Calculated properties

lanthanum orthoarsenate (I41/a, No. 88), O_i defect, optimal growth conditions for forming the defect; r2SCAN with HSE06 band edges; E_f(q = +2, E_F = E_VBM) 0.21 eV; E_f(q = +1, E_F = E_VBM) 1.40 eV; E_f(q = 0, E_F = E_VBM) 2.73 eV; E_f(q = -1, E_F = E_VBM) 6.27 eV; E_f(q = -2, E_F = E_VBM) 8.98 eV
Ca8AsP3I4 (R-3m, No. 166), As_P defect, optimal growth conditions for forming the defect; r2SCAN+rVV10 with HSE06 band edges; E_f(q = +1, E_F = E_VBM) -0.22 eV; E_f(q = 0, E_F = E_VBM) -0.03 eV
orthorhombic-I ZrO2 (Pbca), interstitial H, in the growth that favours it most; r2SCAN with HSE06 band edges; E_f(q = +1, E_F = E_VBM) -2.02 eV; E_f(q = -1, E_F = E_VBM) 6.22 eV
ordered In0.75Al0.25Sb (P-43m, No. 215), Al_In defect, optimal growth conditions for forming the defect; r2SCAN+rVV10 with HSE06 band edges; E_f(q = 0, E_F = E_VBM) 0.06 eV
MoWSe2S2 (P-6m2, No. 187), N_Se defect, optimal growth conditions for forming the defect; r2SCAN+rVV10 with HSE06 band edges; E_f(q = 0, E_F = E_VBM) 1.42 eV; E_f(q = -1, E_F = E_VBM) 1.85 eV
GaLaSr2O5 (Fmmm, No. 69), N_O defect, 16m site (0, 0.15, 0.15), most favorable growth conditions for the defect; r2SCAN with HSE06 band edges; E_f(q = +3, E_F = E_VBM) -1.43 eV; E_f(q = 0, E_F = E_VBM) 2.39 eV; E_f(q = -1, E_F = E_VBM) 3.80 eV
AlLu3O6 (Cmc21, No. 36), Lu_i defect, optimal growth conditions for forming the defect; r2SCAN with HSE06 band edges; E_f(q = -3, E_F = E_VBM) 25.56 eV
ordered In0.25Ga0.75N (Cm, No. 8), V_N defect, 2a position, fractional coordinates 0.43, 0, 0.74, equilibrated with the crystal's decomposition phases; r2SCAN with HSE06 band edges (remark: further charges may be stable); E_f(q = +1, E_F = E_VBM) -0.41 eV; E_f(q = 0, E_F = E_VBM) 1.75 eV